First-principles data

| compound | space group | method | calculated band gap [eV] |
|---|---|---|---|
| Mg2Al3VS8 | R-3m | HSE06 | 2.38 |
| N6NbZr5 | P-6m2 | HSEsol | 0.00 |